Computed values

r2SCAN with HSE06 band edges gives the PtSi/CdSe(0001) contact (remark: this method failed a lab check: a barrier's change between two contacts on one III–V crystal; this method failed a lab check: a barrier's change between two nitrides or other such compounds on Si or Ge) an electron barrier height of 0.15 eV and a hole barrier height of 1.27 eV.
r2SCAN+rVV10 with HSE06 band edges predicts that Pm-3m CoAl(100) on Pm-3m ScF3(100), fit 3 (remark: this method failed a lab check: a barrier's change between two metals on one substrate) has an electron barrier height of 2.84 eV and a hole barrier height of 5.95 eV.
r2SCAN with HSE06 band edges predicts that MoRh3 on AlN(000-1) (remark: this method failed its lab check) has an electron barrier height of 2.34 eV and a hole barrier height of 3.27 eV.
r2SCAN+rVV10 with HSE06 band edges predicts that ZnSiO3(010) [C2/c] with a FeAl6(111) [Cmcm] overlayer (remark: this method failed a lab check: a barrier's change between two metals on one substrate) has an electron barrier height of 1.51 eV and a hole barrier height of 4.04 eV.